Q: What does MACE-MPA-0 (machine-learned potential) give for nickel monoaluminide [No. 191]?
A: The lowest q = 0 optical phonon frequency ν$_{opt}$ (minus sign if imaginary) is 127.6 cm^-1.

Q: What does GGA-PBEsol give for ordered BaSn$_{0.5}$Ge$_{0.5}$ [No. 38] (ε$_{biax}$ = +1.5% in the (001) plane)?
A: The lowest q = 0 optical phonon frequency ν$_{opt}$ (minus sign if imaginary) is 62.64 cm^-1.

Task: estimate the PET-OMat-S (machine-learned potential) result for palladium silicide [No. 71].
Answer: lowest q = 0 optical phonon frequency ν$_{opt}$ (minus sign if imaginary) 88.41 cm^-1

Task: estimate the GGA-PBEsol result for Mg2SeTe [P3m1] (+6.75% shear strain between [0001] and [1-100]).
Answer: lowest q = 0 optical phonon frequency ν$_{opt}$ (minus sign if imaginary) 44.60 cm^-1, average κ$_{L}$ at 300 K 7.562 W/m·K, in-plane (⊥ c) lattice thermal conductivity at 300 K 8.095 W/m·K, lattice contribution to the c-axis thermal conductivity at 300 K 6.495 W/m·K and average lattice thermal conductivity of the isotopically pure crystal at 300 K 7.866 W/m·K